Simulation summary

GGA-PBEsol run on CuAu-I ordered InGaAs2 [P-4m2] finished: unit cell volume = 101.6 Å³, number of formula units Z = 1, volume per atom = 25.41 Å³
r2SCAN meta-GGA run on Gd2O2Se [I4/mmm, no. 139] finished: unit cell volume = 182.1 Å³, number of formula units Z = 2
GGA-PBEsol run on AlO6WY [P312, no. 149] finished: conventional cell volume = 105.1 Å³, number of formula units Z = 1, volume per atom = 11.68 Å³
r2SCAN meta-GGA run on NbP [I4_1md, no. 109] finished: cell volume (8 atoms) = 127.4 Å³
GGA-PBEsol run on C2P2TiV3 [P3m1, no. 156] finished: unit cell volume = 88.83 Å³, number of formula units Z = 1
revPBE+D3(BJ) run on InLi3S2 [Cmme, no. 67] finished: cell volume (Z = 4) = 644.5 Å³, volume per atom = 26.85 Å³
MACE-MPA-0 (machine-learned potential) run on Er2InLa [P4/mmm, no. 123] finished: conventional cell volume (4 atoms) = 119.7 Å³
rVV10 run on C18H12CuS12 [P-1, no. 2] finished: cell volume (Z = 1) = 542.3 Å³, volume per atom = 12.61 Å³
r2SCAN meta-GGA run on CrH3 [R-3c, no. 167] finished: conventional cell volume (hexagonal axes, 24 atoms) = 191.0 Å³
GGA-PBEsol run on Fe3Ni5 [R-3m, no. 166] finished: unit cell volume (hexagonal axes) = 256.1 Å³, number of formula units Z = 3
r2SCAN+D3 run on HfNa2Se3 [C2/m, no. 12] finished: unit-cell volume = 554.2 Å³, number of formula units Z = 4, volume per atom = 23.09 Å³
r2SCAN+U+rVV10 run on F4MnNa [I-42m, no. 121] finished: unit cell volume (24 atoms) = 289.0 Å³
r2SCAN meta-GGA run on Cu2Ni4P6Sr3 [Immm, no. 71] finished: unit cell volume = 497.4 Å³, number of formula units Z = 2
r2SCAN+U run on Al3MoO6 [R-3, no. 148] finished: unit cell volume (hexagonal axes, Z = 6) = 557.4 Å³, volume per atom = 9.290 Å³
OFR2 run on Cu4ScZn [F-43m, no. 216] finished: unit cell volume = 319.8 Å³, number of atoms in the cell = 24, volume per atom = 13.33 Å³
GGA-PBE run on CsMg8Y [C2/m, no. 12] finished: cell volume V (Z = 2) = 601.6 Å³
PET-MAD-S 1.6 (machine-learned potential) run on Pb2TeS [Imma] finished: cell volume V (16 atoms) = 497.9 Å³
r2SCAN meta-GGA run on AlAu2Li [Fm-3m, no. 225] finished: cell volume V = 242.7 Å³, number of atoms in the cell = 16, volume per atom = 15.17 Å³
r2SCAN meta-GGA run on CCePRu2 [Cmcm, no. 63] finished: unit-cell volume (Z = 4) = 299.7 Å³, volume per atom = 14.99 Å³
r2SCAN meta-GGA run on GaGePt2 [P2_1, no. 4] finished: cell volume V (8 atoms) = 125.2 Å³
CHGNet 0.3.0 (machine-learned potential) run on CoF6Rb2 [Fm-3m, no. 225] finished: unit cell volume (36 atoms) = 638.3 Å³
DFT-LDA run on UNi2In [Fm-3m] finished: cell volume (16 atoms) = 253.2 Å³
PET-OMat-S (machine-learned potential) run on AgCaCl6NaPb [R3, no. 146] finished: conventional cell volume (hexagonal axes) = 843.9 Å³, number of formula units Z = 3
GGA-PBEsol run on γ-CuI [F-43m, no. 216] finished: volume of the unit cell = 209.9 Å³, number of atoms in the cell = 8
MACE-MPA-0 (machine-learned potential) run on MgOP4Y4 [P-43m, no. 215] finished: cell volume V = 216.7 Å³, number of atoms in the cell = 10
r2SCAN meta-GGA run on CsAlO2 [Fd-3m] finished: conventional cell volume = 536.6 Å³, number of formula units Z = 8
r2SCAN meta-GGA run on KNa2YSi6O15 [Imma] finished: volume of the unit cell (100 atoms) = 1361 Å³
PET-OMat-S (machine-learned potential) run on In3La2Zn5 [P-4m2, no. 115] finished: volume of the unit cell = 227.1 Å³, number of atoms in the cell = 10, volume per atom = 22.71 Å³
r2SCAN meta-GGA run on Pt5Ti4Zn [P4/mmm, no. 123] finished: cell volume = 150.4 Å³, number of formula units Z = 1
optB88-vdW run on CsCl-type BrTl finished: unit cell volume = 63.72 Å³, number of atoms in the cell = 2
BLYP run on CNTi2 [R3m, no. 160] finished: volume of the unit cell (hexagonal axes, 12 atoms) = 156.1 Å³
HSEsol run on antiperovskite Sr3SnO [Pm-3m] finished: conventional cell volume (5 atoms) = 131.8 Å³, volume per atom = 26.36 Å³